First-principles data

Task: estimate the DFT (PBEsol) result for K2Te (Fm-3m).
Answer: bulk modulus 14 GPa

Q: What does DFT (PBEsol) give for TiTaCu2 (Fm-3m)?
A: The bulk modulus is 176 GPa.